{"compound": "Ag2MoTe4O12", "space_group": "C2/c", "method": "DFT-r2SCAN", "bulk modulus B_0 [GPa]": 41}